First-principles data

| Formula | Space group | System | Theory | Remark | Result |
|---|---|---|---|---|---|
| Tl$_{2}$KRbBr$_{4}$ | P2/m, monoclinic | - | DFT (LDA) | doubtful | hole conductivity effective mass (directional harmonic mean) 0.885 m0 |
| AuK$_{2}$I$_{5}$ | C2/m, monoclinic | - | DFT-PBEsol | doubtful | hole conductivity effective mass (directional harmonic mean) 0.169 m0 |
| Sn$_{3}$TiS$_{7}$Se | R3m, rhombohedral | - | DFT-PBEsol | - | hole conductivity effective mass (directional harmonic mean) 0.793 m0 |
| GaInLi$_{2}$Se$_{4}$ | I$\bar{4}$, tetragonal | - | r2SCAN+D3(BJ) | - | hole conductivity effective mass (directional harmonic mean) 0.531 m0 |
| In$_{2}$Zn$_{2}$CdO$_{6}$ | R3m, rhombohedral | - | DFT-PBEsol | - | hole conductivity effective mass (directional harmonic mean) 1.033 m0; Voigt–Reuss–Hill shear modulus 36.42 GPa; aggregate Young's modulus Y (VRH) 100.4 GPa; stiffness matrix element C11 200.5 GPa; stiffness matrix element C12 133.9 GPa |
| AlNaS$_{2}$ | R$\bar{3}$m, rhombohedral | cell parameters taken from AgAlS$_{2}$ | WC | doubtful | hole conductivity effective mass (directional harmonic mean) 0.760 m0 |
| AgCuZnSiS4 | I-4 | - | TASK | doubtful | hole conductivity effective mass (directional harmonic mean) 0.785 m0 |
| SrSiF | R$\bar{3}$m, rhombohedral | - | MS2 | - | hole conductivity effective mass (directional harmonic mean) 1.182 m0 |
| Zn$_{3}$Cd$_{2}$S$_{4}$Se | I$\bar{4}$m2, tetragonal | - | DFT-HSE06 | doubtful | hole conductivity effective mass (directional harmonic mean) 0.434 m0 |
| HfCaN$_{2}$ | P4/nmm, tetragonal | - | DFT-r2SCAN | - | hole conductivity effective mass (directional harmonic mean) 0.640 m0 |
| AgBC$_{4}$P$_{4}$ | P$\bar{4}$3m, cubic | - | DFT-PBEsol | doubtful | hole conductivity effective mass (directional harmonic mean) 1.329 m0 |
| Be2MgZn5S8 | Amm2 | - | DFT-PBEsol | doubtful: it relaxed to a cell whose proportions differ from the given one's by over 8% | hole conductivity effective mass (directional harmonic mean) 0.439 m0; alloy formation enthalpy from the I$\bar{4}$2m parent compounds BeZn$_{3}$S$_{4}$ and BeMg$_{3}$S$_{4}$ 2.038 meV per atom |
| CaSWO$_{6}$ | P3, trigonal | - | DFT-PBEsol | doubtful | hole conductivity effective mass (directional harmonic mean) 9.166 m0 |
| NbMg$_{2}$N$_{3}$ | C2/c, monoclinic | - | TPSS | - | hole conductivity effective mass (directional harmonic mean) 0.634 m0 |
| Al$_{7}$P$_{4}$As$_{3}$ | R3, rhombohedral | - | DFT-PBEsol | - | hole conductivity effective mass (directional harmonic mean) 0.302 m0; Voigt–Reuss–Hill shear modulus 42.98 GPa; aggregate Young's modulus Y (VRH) 109.5 GPa; stiffness matrix element C11 146.0 GPa; stiffness matrix element C12 52.13 GPa; stiffness matrix element C13 43.16 GPa |
| HfSn3S7Se | P3m1 | - | mTASK | - | hole conductivity effective mass (directional harmonic mean) 0.588 m0 |